CoBa2O4 (Pnma) by r²SCAN => unit cell volume (28 atoms) 469.8 Å³